First-principles data

At the Ziman's formula (on r2SCAN's electron-phonon coupling, with PBEsol's spin-orbit correction) level, orthorhombic Ti3SnO in Cmcm, #63 shows a temperature coefficient of the phonon-limited resistivity at 300 K (r2SCAN, with any spin-orbit correction) of 0.377 % per K.